At the r2SCAN+rVV10 with HSE06 band edges level, the hydrogen interstitial in monoclinic germanium phosphide (under the most favorable growth conditions for the defect) shows a formation energy with Fermi level at valence band top (charge +1) of 0.99 eV and a formation energy with Fermi level at valence band top (charge -1) of 2.55 eV.
At the r2SCAN+rVV10 level, CsMnPuS3 (Cmcm) shows a field gradient Vzz (Cs) of 5.69 ×10²¹ V/m², a field gradient's asymmetry (Cs) of 0.33, a quadrupole coupling size (Cs) of 0.472 MHz, a highest NQR line (Cs) of 0.100 MHz, a field gradient Vzz (Mn) of -4.46 ×10²¹ V/m² and a field gradient's asymmetry (Mn) of 0.48.
At the DFT-HSE06 level, Ge2SnTe3S (Cm) shows a formation energy of -0.1 eV per atom.
At the r2SCAN+rVV10 level, Ra3SrS4 (Cmmm) shows a calculated least direct gap with spin-orbit coupling of 2.34 eV.
At the DFT-r2SCAN level, In7Sb (Fm-3m) shows a nearest neighbours (In–In) of 3.36 Å and a nearest neighbours (In–Sb) of 3.36 Å.
According to DFT-r2SCAN, Pd2PtIn (Pmmn) has an interband ε2 (3 eV) of 10 and an interband ε2 (5 eV) of 5.7.
At the r2SCAN+rVV10 level, PaHBr2 (P6_3/mmc) shows an interband ε2 (3 eV) of 0.60 and an interband ε2 (5 eV) of 1.8.
At the DFT-r2SCAN level, a disordered solid solution of Ba2LaRu0.25Bi0.75O6 (P-1) shows a mixing energy of 3.9 meV/atom, an interaction parameter of 0.208 eV per shared site, a density of 6.88 g/cm³ and a volume above Vegard's law of -0.1 %.
At the r2SCAN + SOC level, BaCu2P4 (Fddd) (remark: The undoped crystal's own electrons and holes change the coefficient by 10 μV/K or more up to 10²¹ per cm³ at 300 K, up to 10²¹ at 600 K and up to 10²¹ at 900 K, and the second set's often at heavier doping and lower temperature too. Those values, of which some even have their sign reversed, hang on the overlap, and on giving electrons and holes the same relaxation time. r2SCAN can close a real gap. HSE06 gives these bands no gap) shows a undoped Seebeck coefficient with scattering by density of states (300 K) of -13 μV/K, a undoped Seebeck coefficient with scattering by density of states (600 K) of -18 μV/K and a undoped Seebeck coefficient with scattering by density of states (900 K) of -21 μV/K.
According to r2SCAN+rVV10, (XeF2)(N2O4) (P-1) has a distance to the next valence band of 0.85 eV.
According to a learned potential, amorphous Ge34Si10Te16.8Se39.2 has a density of 4.463 g/cm³, a number density of 33.642 atoms/nm³ and a mean coordination of 2.897.
According to r2SCAN+rVV10 and r2SCAN, SrAs (P-62m) has a strongest Raman line of 206 cm-1, a strongest Raman line percent of area of 75, a strongest Raman line efficiency of 19000 ×10⁻⁹ per cm per sr, a total Raman efficiency of 25000 ×10⁻⁹ per cm per sr and a mean electronic permittivity of 7.36.